DFT results

Within r²SCAN+rVV10, P4/nmm Ba2OTe(001) on I-4 ZnAl2Se4(100) is found to have an interfacial work of separation of 0.21 J m⁻², a minimum interfacial distance of 3.40 angstrom and an interface dipole of -0.25 eV.